Ba2CaBiO6 (Fm-3m) by DFT-HSE06 -> calculated gap of one spin 4.32 eV
C11H15NO7S2V (P-1) by r²SCAN+rVV10 -> energy above hull 201 meV/atom, cohesive energy 4.73 eV/atom, density 1.76 g/cm³
TlAm2Cl6 (P-31m) by r²SCAN+rVV10 -> sizes of spin moments (with spin-orbit coupling, Am) 5.98 μB, net spin moment (with spin-orbit coupling) 12.70 μB per formula unit
Ag8Sb5As3S16 (P1) by DFT-HSE06 -> calculated least direct gap 1.89 eV, calculated band gap with spin-orbit coupling 1.82 eV, calculated least direct gap with spin-orbit coupling 1.87 eV
Rb2LiIrI6 (P-3m1), P = 2 GPa by DFT-HSE06 -> lattice constant a 7.722 Å, lattice constant c 6.677 Å, density 5.450 g/cm³, mean distance to the nearest neighbour 2.911 Å, shortest distance from Rb to its first shell of neighbours 3.793 Å, longest distance from Rb to its first shell of neighbours 3.861 Å
InGa3O6 (P-1), v_O center, 2i position, fractional coordinates 0.24, 0.32, 0.4 by r²SCAN with HSE06 band edges (remark: further charges may be stable) -> emission width at 300 K (hole capture at charge 0) 0.61 eV
CoNi2 (110) surface (C2/c), thickness t = 10.6 Å by GAM -> work function 4.4 eV
orthorhombic InVO4 by DFT-r2SCAN -> calculated least direct gap slope with log volume 0.05 eV, hydrostatic bulk modulus 80.8 GPa [observed: bulk modulus = 69 GPa (CrVO4-type)]
Hg3ZnTe4 (Pm) by SCAN+rVV10 (remark: doubtful: it includes the strain energy of another functional's geometry) -> energy of formation -0.2 eV per atom
Ba6PdTi2O11 (Immm), gap: HSE06, wavelength: 589, thickness: 500 by r²SCAN with independent particles and HSE06's gap, at 589 nm -> refractive index at 589 nm, if that lies below the direct gap 2.20, birefringence at 589 nm, if that lies below the direct gap 0.118
K3MnO3Se (R3c) by DFT-HSE06 -> calculated band gap 3.0 eV
Ba2TiSnO6 (Fm-3m), Sn_Ti center, at the allowed chemical potentials that minimize its formation energy by r²SCAN with HSE06 band edges -> formation energy with Fermi level in mid gap 0.15 eV
V2O(PO4) (I4_1/amd) by r²SCAN+U -> shear modulus 93.7 GPa, Young's modulus 238 GPa, Poisson ratio 0.27, density 3.91 g/cm³, hydrostatic bulk modulus 171 GPa, universal anisotropy index 0.19
Ca2GaSn (Amm2) by DFT-r2SCAN -> interband ε2 (0.5 eV) 2.6, interband ε2 (0.75 eV) 9.2, interband ε2 (1 eV) 7.1, interband ε2 (1.25 eV) 9.2, interband ε2 (1.5 eV) 15, interband ε2 (2 eV) 19
Ta4Ni (Fmmm) by DFT-PBEsol -> volume 16 Å³ per atom
Sr12Au6In (Im-3) by DFT-r2SCAN -> interband ε2 (3 eV) 6.1, interband ε2 (5 eV) 2.9